Calculated properties

Cl4 Cs2 Hg1 in Pnma by optB88-vdW, Reuss's bound, as under hydrostatic pressure → bulk modulus 13 GPa